crystal; space group; functional; remark; magnetic moment [μB per formula unit]
AlScZn; R-3m; PBE; -; 0.00
CaO4V2; Fd-3m; TASK; another spin order may be lower; 4.00
potassium lead chloride (KPb2Cl5); P2_1/c; r2SCAN+rVV10; -; 0.00
ZrTa2Fe3; P4/mmm; rev-vdW-DF2+SOC; -; 1.90
CoMoRu3Ti3; P4mm; TM; another spin order may be lower; 1.87
Al2O5Pb2; Ima2; r2SCAN; -; 0.00
ZnSi2P3; Imm2; r2SCAN; -; 0.00
CoFe5Pt4; P4/mmm; OFR2; another spin order may be lower; 18.12
Cr3Si-type Mo3Pt; -; r2SCAN; -; 0.00
AlCo6Fe5; Immm; r2SCAN; -; 24.81
CoMnSn; Cmcm; vdW-DF; other calculations of this phase find no net moment; 3.88
Ba2GaHoSe5; P-1; HSE06; 4f moments left out; 0.00